Computed values

VMnIrNi in Pmmm, -2% uniaxial strain along [100]; r2SCAN+rVV10 (remark: doubtful); magnetization M 0.59 Bohr magnetons per atom
MgTe4Y2 in Fd-3m; r2SCAN+rVV10; magnetization M 0.00 Bohr magnetons per atom
LaRhIrSb2 in P4/nmm; r²SCAN; magnetization M 0.00 Bohr magnetons per atom
CuPS3 in P42/mnm; r2SCAN+rVV10; magnetization M 0.00 Bohr magnetons per atom
MnTiVO4 in Cm, +1.6% biaxial strain in the (010) plane, other dimensions held; r²SCAN; magnetization M 0.39 Bohr magnetons per atom
CrNi5Rh2 in I4/mmm; r²SCAN; magnetization M 0.06 Bohr magnetons per atom
Co3Pu in R-3m, (0001) plane strained biaxially by +1.5%; r²SCAN; magnetization M 1.98 Bohr magnetons per atom
URh2B2C in I4/mmm; r²SCAN; magnetization M 0.00 Bohr magnetons per atom
CaCuSeF in P4/nmm; r²SCAN; magnetization M 0.00 Bohr magnetons per atom
SbScTe3 in R3m; HSE06+D3; magnetization M 0.00 Bohr magnetons per atom
Fe4Ge2Lu in Pnnm; r²SCAN; magnetization M 1.37 Bohr magnetons per atom
Br6HfMn in P-31c; r2SCAN+U+rVV10; magnetization M 0.00 Bohr magnetons per atom
CoCu3 in Cmmm; HSE06; magnetization M 0.53 Bohr magnetons per atom
BaCaFeO6Sr in I-4; PBEsol (remark: doubtful); magnetization M 0.40 Bohr magnetons per atom
tritin tetraoxide in C2/m; r2SCAN+rVV10; magnetization M 0.00 Bohr magnetons per atom
Na3Y2UTe6 in C2/m; r2SCAN+rVV10; magnetization M 0.00 Bohr magnetons per atom